First-principles data

With SevenNet-l3i5 (machine-learned potential), we obtain for Nb₅Ag (Cmmm) a volume of the unit cell of 218.0 Å³, a number of formula units Z of 2 and a volume per atom of 18.17 Å³.
Calculations on CuAgMnSiTe₄ (I4̄) with r2SCAN yield a conventional cell volume of 462.2 Å³ and a number of formula units Z of 2.
With r2SCAN+rVV10, we obtain for ZnScInSe₄ (Imma) a volume of the conventional unit cell of 674.2 Å³ and a number of atoms in the cell of 28.
With PBEsol, we obtain for RuRhCo2 (R-3m) a unit cell volume (hexagonal axes) of 144.0 Å³, a number of formula units Z of 3 and a volume per atom of 12.00 Å³.
With r2SCAN, we obtain for ThRuOsGe₂ (I4̄m2) a unit cell volume of 183.2 Å³, a number of formula units Z of 2 and a volume per atom of 18.32 Å³.
Calculations on NaCl-type ZnTe with MACE-MPA-0 (machine-learned potential) yield a unit cell volume (Z = 4) of 191.2 Å³ and a volume per atom of 23.90 Å³.
Calculations on InSnBr₃ (C2/m) with r2SCAN yield a cell volume V of 725.0 Å³ and a number of atoms in the cell of 20.
With HSE06+D3, we obtain for LiSrBi (Pnma) a unit-cell volume (Z = 4) of 319.0 Å³.
Calculations on SnGe₃ (P4̄m2) with PBEsol yield a volume of the unit cell (4 atoms) of 102.8 Å³ and a volume per atom of 25.70 Å³.
Calculations on Ag2AuAl (P4/mmm) with HSE06 yield a unit cell volume of 67.97 Å³ and a number of formula units Z of 1.
Calculations on CuNi₂O₄ (C2/m) with r2SCAN yield a unit cell volume of 135.5 Å³, a number of atoms in the cell of 14 and a volume per atom of 9.680 Å³.
With LAK, we obtain for B2 PtAl (Pm3̄m) a volume of the conventional unit cell of 29.27 Å³ and a number of formula units Z of 1.
With PBE, we obtain for AlB₂P₃ (I4̄m2) a cell volume V (12 atoms) of 173.9 Å³.
Calculations on W₄Nb₃Mo (Cm) with HSE06 yield a volume of the unit cell (16 atoms) of 261.5 Å³.
Calculations on orthorhombic InS (Pnnm) with r2SCAN+rVV10 yield a unit-cell volume (Z = 4) of 190.8 Å³ and a volume per atom of 23.85 Å³.
Calculations on Be₄HfN₄ (P2/c) with r2SCAN yield a unit-cell volume of 154.1 Å³ and a number of formula units Z of 2.